formula, symmetry, case, functional, FWHM at 300 K of the luminescence from electron capture by a centre of charge -2 [eV]
orthorhombic ZnGaAlO4, "Imma, No. 74", gallium monovacancy, r2SCAN with HSE06 band edges, 0.70